Calculated properties

YSc2GaC (P4/mmm) by MACE-MPA-0 (machine-learned potential) -> volume of the unit cell 97.48 Å³, number of formula units Z 1, volume per atom 19.50 Å³
MgAlInSe4 (Imma) by optB86b-vdW -> volume of the unit cell 680.2 Å³, number of formula units Z 4
InBAsSb (R3m) by r2SCAN+D3(BJ) -> volume of the unit cell (hexagonal axes) 255.4 Å³, number of atoms in the cell 12
W₂MoReS₈ (P3m1) by rVV10 -> volume of the unit cell (Z = 1) 222.3 Å³, volume per atom 18.53 Å³
alpha-LiMgP by LDA -> volume of the unit cell (12 atoms) 206.7 Å³, volume per atom 17.23 Å³
In₂AsN (P4̄m2) by PET-OMAD-S (machine-learned potential) -> volume of the unit cell (4 atoms) 84.89 Å³
calcium pyrophosphate (C2/m) by PBEsol -> volume of the unit cell 285.6 Å³, number of atoms in the cell 22, volume per atom 12.98 Å³
SrLaAlTaO₅N (Imm2) by r2SCAN -> volume of the unit cell (20 atoms) 241.2 Å³
In2Ga2As3P (P3m1) by GFN1-xTB (tight binding) -> volume of the unit cell 198.1 Å³, number of atoms in the cell 8
ScCoB4 (Pbam) by r2SCAN -> volume of the unit cell (24 atoms) 205.4 Å³
Pt2SbAs (P-6m2) by SevenNet-0 (machine-learned potential) -> volume of the unit cell 79.55 Å³, number of formula units Z 1, volume per atom 19.89 Å³
Zn₂MnFe₃O₈ (C2/m) by PBE+U -> volume of the unit cell (28 atoms) 311.6 Å³
Rb₂PbCdCl₆ (P4/mmm) by AM05 -> volume of the unit cell (10 atoms) 330.1 Å³
SrCaHfNbO₆ (F4̄3m) by r2SCAN -> volume of the unit cell (40 atoms) 532.3 Å³
AcIr₂Ge₂ (P4/nmm) by r2SCAN -> volume of the unit cell 194.8 Å³, number of formula units Z 2
Sc2GeS5 (Imm2) by r2SCAN -> volume of the unit cell (Z = 2) 348.8 Å³, volume per atom 21.80 Å³
KCdBr₂Cl (P2₁/m) by r2SCAN+rVV10 -> volume of the unit cell (10 atoms) 296.9 Å³, volume per atom 29.69 Å³
CuIn5Se8 (F-43m) by LDA -> volume of the unit cell 1358 Å³, number of formula units Z 4, volume per atom 24.25 Å³
Ta₄GeC₂P (P6̄m2) by r2SCAN-L -> volume of the unit cell (8 atoms) 111.5 Å³
AlB2-type yttrium disilicide by r2SCAN -> volume of the unit cell 57.30 Å³, number of formula units Z 1
germylrubidium (P2₁/m) by r2SCAN -> volume of the unit cell 189.0 Å³, number of atoms in the cell 10
BaAl (I4/mmm) by r2SCAN -> volume of the unit cell 551.7 Å³, number of atoms in the cell 16, volume per atom 34.48 Å³
ScNi (Pm3̄m) by AM05 -> volume of the unit cell 30.50 Å³, number of formula units Z 1
SrAgTeBr (P4/nmm) by r2SCAN -> volume of the unit cell 229.5 Å³, number of formula units Z 2